indium gallium phosphide (InGaP$_{2}$) (Cm, no. 8) by HISS => cell volume 539.8 Å³, number of formula units Z 6
copper sulfide (Cu$_{2}$S) (P2$_{1}$, no. 4) by r²SCAN+rVV10 => cell volume 172.7 Å³, number of formula units Z 4
vanadium tantalum oxide (VTaO$_{4}$) (P2$_{1}$, no. 4) by GGA-PBE => cell volume 125.8 Å³, number of atoms in the cell 12
Pt2Ge (P63/mmc) by GGA-PBE => cell volume 95.98 Å³, number of formula units Z 2
strontium indium nitride (SrIn$_{2}$N$_{2}$) (P6$_{3}$/mmc, no. 194) by GGA-PBEsol => cell volume (10 atoms) 172.5 Å³
GeHfSiZr (Pm, no. 6) by rev-vdW-DF2 => cell volume 144.1 Å³, number of atoms in the cell 8
As7K2Rb (#1) by r²SCAN+rVV10 => cell volume (40 atoms) 1274 Å³
Zr-Zn compound ZrZn$_{4}$ (Fm$\bar{3}$m, no. 225) by revTPSS => cell volume 1819 Å³, number of atoms in the cell 120
Cd$_{2}$SeTe (P$\bar{4}$m2, no. 115) by r²SCAN => cell volume 127.5 Å³, number of formula units Z 1, volume per atom 31.88 Å³
O$_{3}$SbSc (R3m, no. 160) by vdW-DF-cx => cell volume (hexagonal axes) 217.4 Å³, number of atoms in the cell 15
Au$_{2}$CNPb$_{4}$Rh$_{2}$ (I4/mmm, no. 139) by WC => cell volume 408.4 Å³, number of formula units Z 2
Ag$_{3}$F$_{2}$H (P$\bar{3}$m1, no. 164) by PET-MAD-S 1.6 (machine-learned potential) => cell volume 76.58 Å³, number of atoms in the cell 6, volume per atom 12.76 Å³